Crystal, Symmetry, System, Theory, Remark, Result
film of tetragonal InGaSb2(112) [zincblende (110)] on rhombohedral Tl2O(0001), -, -, r2SCAN+rVV10, -, interface separation energy 0.26 J/m2; minimum interfacial distance 3.65 angstrom; interface dipole potential 0.09 eV
NaPdF4, "P2_1/c, No. 14", -, r²SCAN, -, largest sphere-integrated spin magnetic moment 0.54 Bohr magnetons; average spin splitting in the highest 1 eV of occupied states 0.020 eV; average spin splitting within 1 eV above the conduction band minimum 0.18 eV; ΔE (lowest non-altermagnetic order minus lowest altermagnetic order) 0.0 meV per magnetic atom
RbOH·H2O, Cmc21, interstitial H, HSE06, -, (+/-) thermodynamic transition level above the valence band edge 4.29 eV; (+/-) thermodynamic transition level below the conduction band edge 1.85 eV
K4Nb2S11, "Pca2_1, No. 29", -, RPBE, -, calculated direct gap Eg^dir 1.50 eV
(100)-oriented Sc2Ni surface, "Fd-3m, No. 227", Sc termination above 2 Ni, r²SCAN, -, work function φ 3.07 eV
Cs2Tl2ZnF6, "C2/m, No. 12", -, HSE06, -, calculated band gap Eg 4.74 eV
SrAl2Si2, P-3m1, -, r2SCAN with spin–orbit coupling, "The undoped crystal's own electrons and holes change the coefficient by 10 μV/K or more up to 10²⁰ per cm³ at 300 K, up to 10²⁰ at 600 K and up to 10²¹ at 900 K, and the second set's often at heavier doping and lower temperature too. Those values, of which some even have their sign reversed, hang on the overlap, and on giving electrons and holes the same relaxation time. r2SCAN can close a real gap. HSE06 gives these bands no gap", "Seebeck coefficient along a at zero doping and T = 300 K -41 μV K⁻¹; Seebeck coefficient along a at zero doping and T = 600 K -64 μV K⁻¹; Seebeck coefficient along a at zero doping and T = 900 K -74 μV K⁻¹; thermopower S (undoped, c direction, 300 K) 12 μV K⁻¹; thermopower S (undoped, c direction, 600 K) 31 μV K⁻¹; thermopower S (undoped, c direction, 900 K) 42 μV K⁻¹"
Cr2Ni9Ge, "P4/mmm, No. 123", -, r²SCAN, -, chromium 3d occupation number per atom 5.1; barycentre of the filled part of the Cr 3d band referenced to the Fermi energy -2.32 eV; nickel 3d occupation number per atom 8.8; barycentre of the filled part of the Ni 3d band referenced to the Fermi energy -2.08 eV; germanium 4s occupation number per atom 1.5; barycentre of the filled part of the Ge 4s band referenced to the Fermi energy -9.92 eV